Computed values

crystal & space group & theory & remark & result \\
\hline
In$_2$PSb & Cm, monoclinic & DFT (PBEsol) & - & unit cell volume 477.5 Å³; number of formula units Z 4; volume per atom 29.85 Å³ \\
Pb$_2$Ba$_3$ & P4$_3$2$_1$2, tetragonal & PBE+D3(BJ) & - & unit cell volume 840.5 Å³; number of atoms in the cell 20; volume per atom 42.02 Å³ \\
ZrSi$_3$Ge$_4$ & R3m, rhombohedral & HSE06 hybrid DFT & - & cell volume (hexagonal axes, 24 atoms) 554.9 Å³ \\
AuOsTa$_2$ & P4/nmm, tetragonal & r2SCAN meta-GGA & - & unit-cell volume 135.1 Å³; number of formula units Z 2 \\
Hf$_2$N & P4$_2$/mnm, tetragonal & DFT (PBEsol) & - & unit cell volume (6 atoms) 90.48 Å³ \\
WTh$_3$N$_6$ & Cmc2$_1$, orthorhombic & r2SCAN meta-GGA & - & volume of the conventional unit cell 646.8 Å³; number of formula units Z 4 \\
Y2MnAlO6 & P4/mmm & DFT-LDA & - & volume of the conventional unit cell (Z = 1) 98.48 Å³ \\
HfSiO$_4$ & C2, monoclinic & DFT (PBE) & - & unit cell volume (Z = 4) 554.3 Å³ \\
TlScS$_2$O$_8$ & P$\bar{3}$m1, trigonal & r2SCAN meta-GGA & - & unit cell volume 191.0 Å³; number of atoms in the cell 12 \\
Au$_8$Ni & I4/mmm, tetragonal & EAM (force field) & - & unit cell volume (Z = 2) 294.7 Å³; volume per atom 16.37 Å³ \\
ZrCu$_4$S$_4$ & I$\bar{4}$2m, tetragonal & HSE06 hybrid DFT & - & cell volume V (18 atoms) 340.2 Å³; volume per atom 18.90 Å³ \\
stannite ZnCu$_2$SiTe$_4$ & - & DFT (PBEsol) & - & cell volume (16 atoms) 416.8 Å³ \\
Al$_2$Ta & Cmmm, orthorhombic & BLYP & - & conventional cell volume 203.1 Å³; number of atoms in the cell 12; volume per atom 16.93 Å³ \\
GeV2S5 & C222 & r²SCAN+rVV10 & - & volume of the unit cell 2371 Å³; number of atoms in the cell 128 \\
RhIrCr$_4$Si$_2$ & P$\bar{4}$m2, tetragonal & r2SCAN meta-GGA & doubtful & conventional cell volume (8 atoms) 102.9 Å³ \\
IrHf & P4/mmm, tetragonal & SCAN & - & conventional cell volume (Z = 1) 33.33 Å³; volume per atom 16.67 Å³ \\
Ta$_2$Tl$_4$S$_{11}$ & P$\bar{1}$, triclinic & BEEF-vdW & - & unit-cell volume 997.9 Å³; number of atoms in the cell 34 \\
La$_2$CF$_2$ & R$\bar{3}$m, rhombohedral & SevenNet-l3i5+D3(BJ) (machine-learned potential) & - & unit cell volume (hexagonal axes, 15 atoms) 282.8 Å³ \\
Fe$_4$ThAs$_2$ & P4$_2$/mnm, tetragonal & r2SCAN meta-GGA & - & unit-cell volume 221.5 Å³; number of formula units Z 2 \\
GaScN$_2$ & P4/mmm, tetragonal & PET-OMat-S (machine-learned potential) & - & cell volume V 43.32 Å³; number of formula units Z 1; volume per atom 10.83 Å³ \\
Zn$_4$CdS$_5$ & R3m, rhombohedral & DFT (PBEsol) & - & unit cell volume (hexagonal axes) 608.1 Å³; number of formula units Z 3 \\
Fr$_2$NaAsBr$_6$ & Fm$\bar{3}$m & r²SCAN+rVV10 & - & unit cell volume (40 atoms) 1350 Å³; volume per atom 33.76 Å³ \\
Ga$_4$SbP$_3$As$_2$ & Cm, monoclinic & DFT (PBEsol) & - & volume of the conventional unit cell 454.1 Å³; number of atoms in the cell 20 \\
AlNaO$_2$ & I$\bar{4}$2d, tetragonal & rVV10 & - & conventional cell volume 199.3 Å³; number of atoms in the cell 16 \\
PtY$_4$Te$_3$ & Cmmm, orthorhombic & DFT (PBEsol) & - & cell volume (Z = 2) 438.3 Å³ \\
Ir$_{17}$La$_{27}$Si & P1, triclinic & r2SCAN meta-GGA & - & cell volume V (45 atoms) 1209 Å³; volume per atom 26.86 Å³ \\
NiTa$_4$ & Fmmm, orthorhombic & DFT (PBEsol) & - & volume of the conventional unit cell 324.7 Å³; number of atoms in the cell 20 \\
Nb$_3$TaAs$_4$P$_4$ & Cm, monoclinic & PET-MAD-S 1.6 (machine-learned potential) & - & unit cell volume 412.2 Å³; number of formula units Z 2 \\
WMgSr$_2$O$_6$ & I4/m, tetragonal & DFT (PBE) & - & cell volume V 256.6 Å³; number of formula units Z 2 \\
Mg$_2$Rb$_2$H$_4$ClF & I4/mmm, tetragonal & DFT (PBEsol) & - & unit-cell volume (20 atoms) 315.8 Å³; volume per atom 15.79 Å³ \\
CsVN2 & Fd-3m & HSE06 hybrid DFT & - & conventional cell volume 567.5 Å³; number of atoms in the cell 32 \\
LiLaHfTiO6 & F-43m & DFT (PBEsol) & - & unit cell volume 493.7 Å³; number of atoms in the cell 40 \\